{"compound": "BaSrZn", "space_group": "F-43m", "method": "rev-vdW-DF2", "unit cell volume (Z = 4) [Å³]": 504.1}
{"compound": "rhombohedral Be2Cd5Se2Te5", "space_group": "R3m", "method": "SevenNet-l3i5+D3(BJ) (machine-learned potential)", "conventional cell volume (hexagonal axes, Z = 3) [Å³]": 1228}
{"compound": "tetragonal Li3PSe4", "space_group": "I-42m", "method": "HSEsol", "volume of the conventional unit cell [Å³]": 357.4, "number of atoms in the cell": 16, "volume per atom [Å³]": 22.34}
{"compound": "orthorhombic S2Te3Zn5", "space_group": "Imm2", "method": "PET-MAD-S 1.6 (machine-learned potential)", "conventional cell volume [Å³]": 493.0, "number of formula units Z": 2}
{"compound": "skippenite (Bi2Se2Te)", "space_group": "R-3m", "method": "LDA", "volume of the unit cell (hexagonal axes, Z = 3) [Å³]": 435.5, "volume per atom [Å³]": 29.03}
{"compound": "YPdCu4", "space_group": "R3m", "method": "r²SCAN+SOC", "conventional cell volume (hexagonal axes, 18 atoms) [Å³]": 269.2, "volume per atom [Å³]": 14.96}
{"compound": "CrF3", "space_group": "Cmcm", "method": "r²SCAN+U", "cell volume [Å³]": 661.9, "number of atoms in the cell": 48}
{"compound": "trigonal Hf2Se6Sn", "space_group": "P-31m", "method": "PET-OMat-S+D3(BJ) (machine-learned potential)", "conventional cell volume (Z = 1) [Å³]": 224.3}